Computed values

Fe3 Mn3 Pb2 (P-6m2) by LDA -> conventional cell volume (Z = 1) 108.9 Å³
black orthorhombic cesium lead triiodide by BEEF-vdW -> conventional cell volume (20 atoms) 1035 Å³
K2 Nb1 S6 Ta1 (P4/mmm) by PBE -> conventional cell volume 230.5 Å³, number of formula units Z 1
F5 Mn6 O7 (C2) by r2SCAN+U -> conventional cell volume (Z = 2) 386.3 Å³
Al6 Fe1 Si2 (P-62m) by r²SCAN -> conventional cell volume 136.3 Å³, number of formula units Z 1
F1 Nb1 O3 Tl2 (I4mm) by HSE06 -> conventional cell volume 244.9 Å³, number of atoms in the cell 14
Ba2Ge2Bi (P21/m) by r²SCAN -> conventional cell volume 744.6 Å³, number of formula units Z 4
S2 Ti1 V1 (P-31m) by r²SCAN -> conventional cell volume 169.1 Å³, number of formula units Z 3, volume per atom 14.09 Å³
Ag2HgGeSeS3 (Cm) by r²SCAN -> conventional cell volume 382.1 Å³, number of formula units Z 2
KLaS2 (P63/mmc) by BEEF-vdW -> conventional cell volume 239.4 Å³, number of formula units Z 2
Ge4 Hg3 (P-3m1) by r2SCAN+rVV10 -> conventional cell volume 344.5 Å³, number of atoms in the cell 14
MgNb2O6 (Pbcn) by SevenNet-0 (machine-learned potential) -> conventional cell volume 427.1 Å³, number of formula units Z 4
chalcopyrite-type copper iron selenide by r²SCAN -> conventional cell volume 337.8 Å³, number of formula units Z 4
Cd2 Mg1 Te3 (I-4m2) by PBEsol -> conventional cell volume 407.4 Å³, number of atoms in the cell 12, volume per atom 33.95 Å³
wurtzite indium antimonide (P63mc) by PBEsol -> conventional cell volume (Z = 2) 138.6 Å³, volume per atom 34.66 Å³
Al2 Ga1 P3 (P3m1) by PET-OMat-S (machine-learned potential) -> conventional cell volume 125.3 Å³, number of formula units Z 1